Formula	Space group	Case	Method	Result
Al₃FeTi₂	#194	(101̄0) surface, 8.7 Å slab	PBEsol+DMFT	electronic heat capacity coefficient γ 26.784 mJ/(mol K²)
YZn2In	Pmma	-	r2SCAN meta-GGA	energy above hull 85 meV/atom; cohesive energy 2.76 eV/atom; states at Fermi level 0.33 per eV per atom; unenhanced Sommerfeld coefficient 3.12 mJ/(mol K²); density 6.88 g/cm³